orthorhombic BaPdS2 (Cmcm, no. 63); DFT-r2SCAN; volume of the conventional unit cell 413.6 Å³; number of atoms in the cell 16; volume per atom 25.85 Å³
Sr2Ag2AsSb (P-6m2); DFT-PBEsol; volume of the conventional unit cell (6 atoms) 154.5 Å³
scheelite-type lead(II) molybdate; DFT-r2SCAN; volume of the conventional unit cell (24 atoms) 359.0 Å³
monoclinic RuPtNi2Si4 (Pm, no. 6); DFT-PBEsol; volume of the conventional unit cell 104.3 Å³; number of formula units Z 1
monoclinic AgNi5Sn2 (Pm, no. 6); DFT (LDA); volume of the conventional unit cell (8 atoms) 103.5 Å³
Nb3Ru (Fm-3m); mBEEF; volume of the conventional unit cell 260.2 Å³; number of formula units Z 4
beta-MgPd3 (Pm-3m, no. 221); DFT-PBEsol; volume of the conventional unit cell (Z = 1) 59.55 Å³; volume per atom 14.89 Å³
MoWAu10 (C2/m); DFT-HSE06; volume of the conventional unit cell (24 atoms) 421.8 Å³
tetragonal Mn2CuAuIn8 (P422, no. 89); MACE-MPA-0 (machine-learned potential); volume of the conventional unit cell 257.3 Å³; number of atoms in the cell 12
rhombohedral La4SeS2 (R-3m, no. 166); DFT-r2SCAN; volume of the conventional unit cell (hexagonal axes) 618.0 Å³; number of formula units Z 3
monoclinic ordered Cd0.8Zn0.2S0.2Te0.8 (Cm, no. 8); PET-OMAD-S (machine-learned potential); volume of the conventional unit cell (20 atoms) 614.7 Å³; volume per atom 30.74 Å³
trigonal PtPb2 (P31m, no. 157); PBE+D3(BJ); volume of the conventional unit cell 224.3 Å³; number of formula units Z 3